Computed values

Na2NpF6 (P321) by r2SCAN → total spin moment 0.00 μB per formula unit
Cs2P6Sr (P6/m) by r2SCAN+rVV10 → total spin moment 0.00 μB per formula unit
Hf2Nb2CrC5 (R3m) by PBEsol (remark: another spin order may be lower) → total spin moment 1.63 μB per formula unit
AlO3Ti (R3c) by LDA (remark: another spin order may be lower) → total spin moment 0.99 μB per formula unit
LiTh2N3 (Immm) by r2SCAN → total spin moment 0.00 μB per formula unit
CoFe3MnPd (P3m1) by HSE06 (remark: another spin order may be lower) → total spin moment 15.49 μB per formula unit
CoMn3Sc2 (P6_3/mmc) by PBEsol → total spin moment 0.00 μB per formula unit
BaOSe2Si (P2_1) by PBE → total spin moment 0.00 μB per formula unit